Calculated properties

Fe(110) (Im3̄m)/MoSe₂(0001) (P6₃/mmc) interface by r2SCAN+rVV10 -> shortest interatomic distance across the interface 2.37 angstrom, interfacial dipole 0.32 eV
Sc3GeS2 in Immm by r²SCAN -> E_form -1.8 eV per atom
Ni₂Se₃S in C2/m, C2/m order with 42% unlike pairs by r2SCAN+D3(BJ) -> E_form -0.4 eV per atom
TiPd4Al in C2/m by r²SCAN -> C11 219 GPa, C12 148 GPa, C13 137 GPa, C22 197 GPa, C23 171 GPa, C33 216 GPa
intermetallic IrRhZnSn in F4̄3m, on the lattice of IrRhZnGa by r2SCAN+rVV10+SOC -> density of electronic states g(E) within roughly 0.2 eV on either side of the Fermi level 0.419 states/eV per atom, ⟨v_F⟩ 4.370 10⁵ m/s
tungsten molybdenum sulfide (W₃MoS₈) in P6̄m2, at 600 K by r2SCAN+rVV10 -> median phonon group velocity (heat-carrying modes, κ_max direction) 2.5 km/s, median lifetime of heat-carrying phonons along the direction of highest thermal conductivity 35 ps
CdAlSbTe in Pmm2 by r²SCAN -> V/N 32 A^3/atom
corundum-type In2O3 in R-3c, (0001) surface, 7.3 Å film by HSE06 -> valence band maximum below the vacuum level 7.2 eV [expt.: In2O3 (Ia-3): surface ionisation energy = 8.15 eV]